With r²SCAN+rVV10, we obtain for triclinic CH2N4 (P1) a largest phonon frequency in the Brillouin zone of 3291 cm-1, a highest LO phonon frequency at Γ of 3291 cm-1, an average phonon frequency ⟨ω⟩ of 1009 cm-1, a Debye temperature from the first moment of the phonon density of states of 1935 K, a widest gap in the phonon density of states of 1134 cm-1 and a ZPVE of 187.6 meV per atom.
Calculations on monoclinic Li6Zr2O7 (C2/c) with r2SCAN meta-GGA yield a largest phonon frequency in the Brillouin zone of 819 cm-1, an average phonon frequency ⟨ω⟩ of 369 cm-1, a Debye temperature from the first moment of the phonon density of states of 709 K, a widest gap in the phonon density of states of 63 cm-1, a ZPVE of 68.7 meV per atom and a cV(298 K) of 0.845 kJ/(kg K).
Calculations on rhombohedral MnIn4SnS8 (R3m) with r2SCAN meta-GGA yield a largest phonon frequency in the Brillouin zone of 332 cm-1, an average phonon frequency ⟨ω⟩ of 177 cm-1, a Debye temperature from the first moment of the phonon density of states of 340 K, a widest gap in the phonon density of states of 17 cm-1, a ZPVE of 32.9 meV per atom and a cV(298 K) of 0.365 kJ/(kg K).
With r²SCAN+rVV10, we obtain for SnBrCl (Pnma) a largest phonon frequency in the Brillouin zone of 248 cm-1, a highest LO phonon frequency at Γ of 248 cm-1, an average phonon frequency ⟨ω⟩ of 107 cm-1, a Debye temperature from the first moment of the phonon density of states of 205 K, a widest gap in the phonon density of states of 9 cm-1 and a ZPVE of 19.9 meV per atom.
With r2SCAN meta-GGA, we obtain for Ca3CuRhO6 (C2/c) (remark: may be too low, without LO-TO splitting) a largest phonon frequency in the Brillouin zone of 642 cm-1.
With r2SCAN meta-GGA, we obtain for tetragonal Co4Ni (I4/m) a largest phonon frequency in the Brillouin zone of 279 cm-1, an average phonon frequency ⟨ω⟩ of 198 cm-1, a Debye temperature from the first moment of the phonon density of states of 381 K, a widest gap in the phonon density of states of 0 cm-1, a ZPVE of 36.9 meV per atom and a cV(298 K) of 0.391 kJ/(kg K).
Calculations on triclinic MgSe2O7 (P-1) with r2SCAN meta-GGA yield a largest phonon frequency in the Brillouin zone of 1025 cm-1, a highest LO phonon frequency at Γ of 1024 cm-1, an average phonon frequency ⟨ω⟩ of 416 cm-1, a Debye temperature from the first moment of the phonon density of states of 797 K, a widest gap in the phonon density of states of 184 cm-1 and a ZPVE of 77.3 meV per atom.
Calculations on triclinic sodium tricyanomethanide (P-1) with r2SCAN meta-GGA yield a largest phonon frequency in the Brillouin zone of 2305 cm-1, a highest LO phonon frequency at Γ of 2305 cm-1, an average phonon frequency ⟨ω⟩ of 625 cm-1, a Debye temperature from the first moment of the phonon density of states of 1199 K, a widest gap in the phonon density of states of 924 cm-1 and a ZPVE of 116.2 meV per atom.
Calculations on tetragonal chromium oxide trifluoride (P41) with r²SCAN+U yield a largest phonon frequency in the Brillouin zone of 1096 cm-1, a highest LO phonon frequency at Γ of 1096 cm-1, an average phonon frequency ⟨ω⟩ of 363 cm-1, a Debye temperature from the first moment of the phonon density of states of 697 K, a widest gap in the phonon density of states of 335 cm-1 and a ZPVE of 67.5 meV per atom.
With r2SCAN meta-GGA, we obtain for BaCaAg2P2 (P-3m1) a largest phonon frequency in the Brillouin zone of 291 cm-1, a highest LO phonon frequency at Γ of 274 cm-1, an average phonon frequency ⟨ω⟩ of 143 cm-1, a Debye temperature from the first moment of the phonon density of states of 275 K, a widest gap in the phonon density of states of 0 cm-1 and a ZPVE of 26.7 meV per atom.
With r²SCAN+rVV10, we obtain for orthorhombic potassium tetrathiophosphate (Pnma) a largest phonon frequency in the Brillouin zone of 577 cm-1, a highest LO phonon frequency at Γ of 577 cm-1, an average phonon frequency ⟨ω⟩ of 203 cm-1, a Debye temperature from the first moment of the phonon density of states of 390 K, a widest gap in the phonon density of states of 144 cm-1 and a ZPVE of 37.8 meV per atom.
Calculations on BaY2O2 (I4/mmm) with r²SCAN+rVV10 (remark: has imaginary modes; may be too low, without LO-TO splitting) yield a largest phonon frequency in the Brillouin zone of 581 cm-1.